Computed values

Ni3Zn2Ga in P4/mmm; GGA-PBEsol; volume of the unit cell 69.98 Å³; number of atoms in the cell 6
RhNiSb in P4/nmm; GGA-PBEsol; volume of the unit cell 90.16 Å³; number of formula units Z 2
Sr2CuPAs in Cmc21; SevenNet-0 (machine-learned potential); volume of the unit cell (20 atoms) 530.5 Å³; volume per atom 26.52 Å³
Rb3CuCd2Cl9 in C2/m; r²SCAN+U+rVV10; volume of the unit cell 785.1 Å³; number of formula units Z 2; volume per atom 26.17 Å³
Cs2AgBi in Cmcm; PBE+D3(BJ); volume of the unit cell (Z = 4) 664.6 Å³
LiO2 in P21/c; PET-MAD-S 1.6 (machine-learned potential); volume of the unit cell (Z = 4) 116.5 Å³
Hg3P2 in Pn-3m; r²SCAN; volume of the unit cell (Z = 2) 251.8 Å³; volume per atom 25.18 Å³
PbS2 in I4/mcm; TPSS; volume of the unit cell 283.3 Å³; number of atoms in the cell 12
NaMgLaAg in F-43m; GGA-PBEsol; volume of the unit cell 413.3 Å³; number of formula units Z 4
Cu4Al in R-3m; SevenNet-0 (machine-learned potential); volume of the unit cell (hexagonal axes, 15 atoms) 185.8 Å³
CaIn2 in P63/mmc; r²SCAN; volume of the unit cell (Z = 2) 161.9 Å³
K2NaGaAs2 in Ibam; GGA-PBEsol; volume of the unit cell (Z = 4) 647.7 Å³; volume per atom 26.99 Å³
C18H20N2Se2 in P-1; r²SCAN+rVV10; volume of the unit cell 401.5 Å³; number of formula units Z 1; volume per atom 9.560 Å³
TiVN2 in R-3m; PET-OMAD-S (machine-learned potential); volume of the unit cell (hexagonal axes, 12 atoms) 106.1 Å³
HfSnTe4 in Cmc21; vdW-DF3-opt2; volume of the unit cell (Z = 4) 747.1 Å³; volume per atom 31.13 Å³
FeSe in P4/nmm; r²SCAN; volume of the unit cell 89.24 Å³; number of formula units Z 2
Sr3PbS4 in Pmmm; PET-MAD-S 1.6 (machine-learned potential); volume of the unit cell 219.6 Å³; number of formula units Z 1
Pt3O4 in Pm-3n; SevenNet-l3i5 (machine-learned potential); volume of the unit cell 182.4 Å³; number of atoms in the cell 14
Zn3Ga2Te2O12 in C2; r²SCAN; volume of the unit cell (Z = 2) 448.8 Å³; volume per atom 11.81 Å³
NbMoS2Se2 in Pm; GFN1-xTB (tight binding); volume of the unit cell 213.0 Å³; number of atoms in the cell 12
W2MoSi2C5 in P3m1; r²SCAN; volume of the unit cell 118.1 Å³; number of atoms in the cell 10
Cu2BiGaO4 in P-3m1; MACE-MPA-0 (machine-learned potential); volume of the unit cell 113.8 Å³; number of formula units Z 1
Ge2SeS in Cm; rVV10 (remark: doubtful: it relaxed to a cell whose proportions differ from the given one's by over 8%); volume of the unit cell 577.6 Å³; number of formula units Z 6
MgMn2(PO4)2 in P21/c; r²SCAN+U; volume of the unit cell 309.9 Å³; number of atoms in the cell 26; volume per atom 11.92 Å³
TiTe in P-6m2; r²SCAN; volume of the unit cell 42.49 Å³; number of atoms in the cell 2
TaAu2 in P6/mmm; MACE-MPA-0 (machine-learned potential); volume of the unit cell 51.80 Å³; number of atoms in the cell 3; volume per atom 17.27 Å³
CaAg6Ge2 in P4/mmm; PET-OMat-S (machine-learned potential); volume of the unit cell 177.2 Å³; number of atoms in the cell 9
Ge4S2SeTe in Cm; r²SCAN (remark: doubtful: it relaxed to a cell whose proportions differ from the given one's by over 8%); volume of the unit cell (16 atoms) 381.9 Å³; volume per atom 23.87 Å³
AgCuZnTiSe4 in I-4; HSE; volume of the unit cell (16 atoms) 381.3 Å³
NaHClBr in Cm; r²SCAN+D3(BJ); volume of the unit cell (Z = 2) 198.1 Å³
TaVSe5 in I4mm; GGA-PBEsol; volume of the unit cell 507.3 Å³; number of atoms in the cell 14
beta-TeO3; GGA-PBE; volume of the unit cell (hexagonal axes, 24 atoms) 292.8 Å³